DFT results

NiCo₂Si₆ (Cmmm) / GFN1-xTB (tight binding) / volume of the conventional unit cell: 503.4 Å³ / number of formula units Z: 4 / volume per atom: 13.98 Å³
BiAsTe3 (R3m) / r2SCAN+D3(BJ) / cell volume (hexagonal axes): 469.4 Å³ / number of formula units Z: 3 / volume per atom: 31.29 Å³
CaSr₂ (P3̄m1) / DFT (PBEsol) / cell volume: 143.8 Å³ / number of atoms in the cell: 3
Mo₂CrTlO₈ (P3̄m1) / PBE+U / cell volume V: 217.3 Å³ / number of formula units Z: 1 / volume per atom: 18.11 Å³
IrY₂O₆ (P2₁/c) / r2SCAN meta-GGA / conventional cell volume (18 atoms): 234.5 Å³
C₃IN (P2₁/m) / r2SCAN+D3(BJ) / cell volume V: 211.5 Å³ / number of atoms in the cell: 10 / volume per atom: 21.15 Å³
Fe2Sc2Mo2O13 (P312) / r2SCAN meta-GGA / conventional cell volume: 264.1 Å³ / number of formula units Z: 1
Pt3PdCoNiSi6 (Pm) / HSE06 hybrid DFT / conventional cell volume: 158.6 Å³ / number of atoms in the cell: 12 / volume per atom: 13.22 Å³
Mg2Zn3S4Te (R3m) / DFT (PBEsol) / unit-cell volume (hexagonal axes, 30 atoms): 666.4 Å³
NiLu (Pm3̄m) / DFT (PBEsol) / unit-cell volume (2 atoms): 34.29 Å³
Sn₂VS₃Se₃ (P3m1) / PBE+D3(BJ) / volume of the unit cell: 197.9 Å³ / number of atoms in the cell: 9
GaIn₄PAs₄ (I4mm) / PET-OMat-S (machine-learned potential) / cell volume: 455.3 Å³ / number of atoms in the cell: 20
PdNiNa₄As₄ (C2/m) / PET-OMat-S (machine-learned potential) / unit-cell volume: 444.9 Å³ / number of formula units Z: 2
Ni₃Zn (I4/mmm) / DFT (PBEsol) / volume of the unit cell: 87.00 Å³ / number of formula units Z: 2
GaCu₂Sr (Pmmn) / r2SCAN meta-GGA / conventional cell volume: 164.8 Å³ / number of atoms in the cell: 8 / volume per atom: 20.60 Å³
Ti₃WSi₄ (Pmm2) / PET-OMAD-S (machine-learned potential) / conventional cell volume: 115.7 Å³ / number of formula units Z: 1
Ti₅Ge (P2₁/m) / r2SCAN meta-GGA / unit cell volume (Z = 4): 394.8 Å³
Mg2InNbO6 (R3) / r2SCAN-L / cell volume V (hexagonal axes, Z = 3): 336.5 Å³
Heusler InAg₂Li (Fm3̄m) / r2SCAN meta-GGA / cell volume V: 283.7 Å³ / number of atoms in the cell: 16
K2NiF4-type CoSr₂O₄ / r2SCAN meta-GGA / volume of the conventional unit cell (Z = 2): 178.6 Å³
AgInGa2 (Pmm2) / r2SCAN meta-GGA / cell volume: 77.59 Å³ / number of atoms in the cell: 4 / volume per atom: 19.40 Å³
NiPt₆Co₂ (Fmmm) / DFT (PBEsol) / conventional cell volume (Z = 4): 490.6 Å³
AlZnScO₄ (R3m) / PBEsol+U / volume of the unit cell (hexagonal axes): 222.9 Å³ / number of formula units Z: 3
V3Ru2 (P4/mmm) / DFT (PBEsol) / cell volume V: 130.1 Å³ / number of atoms in the cell: 10
TiRu2Ge (P4/mmm) / GAM / unit cell volume: 55.38 Å³ / number of atoms in the cell: 4
Ni₂CoFe₃ (C2/m) / SevenNet-0 (machine-learned potential) / cell volume (12 atoms): 135.9 Å³
Ni₃Na₄Sb₂O₁₀ (C2/m) / r2SCAN+U / conventional cell volume (38 atoms): 434.7 Å³
TaHfCN (R3m) / PET-MAD-S 1.6 (machine-learned potential) / unit cell volume (hexagonal axes, 12 atoms): 138.3 Å³
Ti2N2O (Cmc21) / DFT (PBEsol) / conventional cell volume: 325.8 Å³ / number of formula units Z: 4
CoPbAsO₅ (C2/m) / PBE+U / cell volume (32 atoms): 488.0 Å³
AuPt₃Ce₄ (Pmm2) / DFT-LDA / conventional cell volume (8 atoms): 180.1 Å³ / volume per atom: 22.51 Å³
Cu₆Ge₅O₁₈C (P1) / r2SCAN+U / conventional cell volume (Z = 1): 481.5 Å³